{"compound": "Y3SbSe2", "space_group": "P-3m1", "method": "r2SCAN+rVV10", "distance to the convex hull [meV/atom]": 11, "E_coh [eV per atom]": 5.37, "total density of states (TDOS) at EF [per eV per atom]": 0.39, "unrenormalised electronic heat capacity coefficient [mJ/(mol K²)]": 5.46, "density [g cm⁻³]": 5.92, "spin-orbit-corrected formation energy per atom [eV per atom]": -1.826}
{"compound": "Ni3Sn2", "method": "r2SCAN", "relative formation volume [%]": -14.33, "formation enthalpy [kJ/mol]": -128.25, "energy above the convex hull of competing phases [kJ/mol]": -18.70, "Young's modulus E [GPa]": 178.200, "inverse volume compressibility [GPa]": 146.5, "shear modulus of elasticity [GPa]": 68.7}
{"compound": "PtCo2", "space_group": "Cmcm, orthorhombic", "system": "-1.2% uniaxial strain along [100]", "method": "PBEsol+DMFT", "γel [mJ/(mol K²)]": 51.45}
{"compound": "ordered Hf1.5Zr0.5Rh", "space_group": "P4/mmm, tetragonal", "method": "PBEsol+DMFT", "γel [mJ/(mol K²)]": 5.421}
{"compound": "Ru6Mo2B", "space_group": "Fm-3m, cubic", "method": "r2SCAN", "distance to the convex hull [meV/atom]": 59, "E_coh [eV per atom]": 6.22, "total density of states (TDOS) at EF [per eV per atom]": 0.50, "unrenormalised electronic heat capacity coefficient [mJ/(mol K²)]": 10.71, "density [g cm⁻³]": 11.23}
{"compound": "Ti6N2O", "space_group": "P-31m, trigonal", "method": "PBEsol+DMFT", "γel [mJ/(mol K²)]": 22.842}
{"compound": "Pt4Ti4SiGe3", "space_group": "P-43m, cubic", "method": "PET-OMAD-S (machine-learned potential)", "average linear CTE at 300 K [×10⁻⁶ K⁻¹]": 7.524, "average Grüneisen parameter at 300 K": 1.634, "heat capacity at constant pressure (300 K) [J/(mol K)]": 277.9, "entropy at 298.15 K [J/(mol K)]": 358.1}
{"compound": "PtSn4 with Zn on 1 of 4 Pt sites and Al on 3 of 16 Sn sites", "method": "r2SCAN", "remark": "it fails the test of stability", "relative formation volume [%]": -1.75, "formation enthalpy [eV/atom]": -0.234, "energy above the convex hull of competing phases [eV/atom]": 0.11}
{"compound": "AuSc5", "space_group": "C2/m, monoclinic", "method": "r2SCAN", "distance to the convex hull [meV/atom]": 105, "E_coh [eV per atom]": 4.18, "total density of states (TDOS) at EF [per eV per atom]": 0.87, "unrenormalised electronic heat capacity coefficient [mJ/(mol K²)]": 12.36, "density [g cm⁻³]": 5.04, "spin-orbit-corrected formation energy per atom [eV per atom]": -0.267}
{"compound": "FeMnYP2", "space_group": "I-4m2, tetragonal", "method": "r2SCAN", "distance to the convex hull [meV/atom]": 176, "E_coh [eV per atom]": 4.65, "total density of states (TDOS) at EF [per eV per atom]": 0.31, "unrenormalised electronic heat capacity coefficient [mJ/(mol K²)]": 3.70, "density [g cm⁻³]": 5.85}
{"compound": "PtRh8Cr2", "space_group": "C2/m, monoclinic", "method": "r2SCAN", "distance to the convex hull [meV/atom]": 49, "E_coh [eV per atom]": 5.20, "total density of states (TDOS) at EF [per eV per atom]": 1.04, "unrenormalised electronic heat capacity coefficient [mJ/(mol K²)]": 27.0, "density [g cm⁻³]": 12.33, "spin-orbit-corrected formation energy per atom [eV per atom]": -0.094}
{"compound": "Ni3CoFe4B4", "space_group": "Amm2, orthorhombic", "method": "PBEsol+DMFT", "γel [mJ/(mol K²)]": 155.4}